compound & space group & functional & permittivity at 633 nm (ε1) & permittivity at 633 nm (ε2) \\
\hline
Ca$_{2}$Au$_{5}$Ge$_{2}$ & P4/mmm & r²SCAN & -6.4 & 14 \\
YRhAg & P6$_{3}$/mmc & r²SCAN & 0.81 & 23 \\
BaBSe3 & C2/m & r2SCAN+rVV10 & 1.9 & 0.46 \\
CsHgBr$_{3}$ & Pm$\bar{3}$m & r2SCAN+rVV10 & 4.6 & 1.5 \\
GeP$_{2}$ & Pa$\bar{3}$ & r²SCAN & 10 & 23 \\
TiVMn & Imma & r²SCAN & 0.25 & 33 \\
Ti4CO & I41md & r²SCAN & 4.6 & 20 \\
Nb$_{3}$AuC & Cmcm & r²SCAN & 3.4 & 26 \\